First-principles data

hybrid DFT (HSE06) run on orthorhombic LaPd2Au2Ag (space group Imm2, no. 44) finished: volume = 19.5 Å³ per atom